Calculated properties

SrSnO3–KTa0.5Nb0.5O3 heterointerface, strained to SrSnO3 (001) by a dielectric-dependent hybrid + spin-orbit coupling -> band offset VBM(SrSnO3) − VBM(KTa0.5Nb0.5O3) -0.642 eV, computed band gap of SrSnO3 4.281 eV, computed band gap of KTa0.5Nb0.5O3 3.181 eV
KNbO3–Ba0.5Sr0.5Hf0.75Ti0.25O3 heterointerface, strained to Ba0.5Sr0.5Hf0.75Ti0.25O3 (001) by a dielectric-dependent hybrid + spin-orbit coupling -> band offset VBM(KNbO3) − VBM(Ba0.5Sr0.5Hf0.75Ti0.25O3) 0.532 eV, computed band gap of KNbO3 2.717 eV, computed band gap of Ba0.5Sr0.5Hf0.75Ti0.25O3 4.596 eV
La0.5Y0.5ScO3/PbSn0.5Ti0.5O3 on PbSn0.5Ti0.5O3(001) by a dielectric-dependent hybrid + spin-orbit coupling -> band offset VBM(La0.5Y0.5ScO3) − VBM(PbSn0.5Ti0.5O3) -0.815 eV, computed band gap of La0.5Y0.5ScO3 6.299 eV, computed band gap of PbSn0.5Ti0.5O3 3.298 eV
β-AlGaO3–β-(Al0.375Ga0.625)2O3 heterointerface, strained to β-Ga2O3 (001) by a dielectric-dependent hybrid + spin-orbit coupling (remark: this method failed a lab check: barrier for holes) -> band offset VBM(β-AlGaO3) − VBM(β-(Al0.375Ga0.625)2O3) -0.0694 eV
In0.75Al0.25P/GaP0.75Sb0.25 on GaAs(001) by HSE06 + spin-orbit coupling -> band offset VBM(In0.75Al0.25P) − VBM(GaP0.75Sb0.25) -0.579 eV, computed band gap of In0.75Al0.25P 2.002 eV, computed band gap of GaP0.75Sb0.25 1.469 eV
In0.125Al0.75Ga0.125N–AlGaN (12.5% Al) heterointerface, strained to GaN (0001) by HSE06 + spin-orbit coupling (remark: this method failed a lab check: barrier for holes) -> band offset VBM(In0.125Al0.75Ga0.125N) − VBM(Al0.125Ga0.875N) -0.280 eV
InP/AlP0.5Sb0.5 on InP(001) by HSE06 + spin-orbit coupling -> band offset VBM(InP) − VBM(AlP0.5Sb0.5) -0.341 eV, computed band gap of InP 1.384 eV, computed band gap of AlP0.5Sb0.5 1.387 eV
YScO3–PbZr0.25Ti0.75O3 heterointerface, strained to BiScO3 (001) by a dielectric-dependent hybrid + spin-orbit coupling -> band offset VBM(YScO3) − VBM(PbZr0.25Ti0.75O3) -0.887 eV, computed band gap of YScO3 6.38 eV, computed band gap of PbZr0.25Ti0.75O3 2.49 eV
AlGaSb (43.75% Al)–Zn0.9375Mg0.0625S0.125Te0.875 heterointerface, strained to GaSb (110) by HSE06 + spin-orbit coupling -> band offset VBM(Al0.4375Ga0.5625Sb) − VBM(Zn0.9375Mg0.0625S0.125Te0.875) 0.756 eV, computed band gap of Al0.4375Ga0.5625Sb 1.107 eV, computed band gap of Zn0.9375Mg0.0625S0.125Te0.875 1.801 eV
ZnS0.375Se0.625/In0.0625Al0.9375As on GaAs(110) by HSE06 + spin-orbit coupling -> band offset VBM(ZnS0.375Se0.625) − VBM(In0.0625Al0.9375As) -0.742 eV, computed band gap of ZnS0.375Se0.625 2.407 eV, computed band gap of In0.0625Al0.9375As 1.897 eV
NaTaO3–La0.5Bi0.5Al0.25Sc0.75O3 heterointerface, strained to SrTiO3 (001) by a dielectric-dependent hybrid + spin-orbit coupling -> band offset VBM(NaTaO3) − VBM(La0.5Bi0.5Al0.25Sc0.75O3) -1.030 eV, computed band gap of NaTaO3 4.452 eV, computed band gap of La0.5Bi0.5Al0.25Sc0.75O3 3.628 eV
Ge–ZnCdS (43.75% Zn) heterointerface, strained to Ge (110) by HSE06 + spin-orbit coupling -> band offset VBM(Ge) − VBM(Zn0.4375Cd0.5625S) 2.05 eV, computed band gap of Ge 0.716 eV, computed band gap of Zn0.4375Cd0.5625S 2.50 eV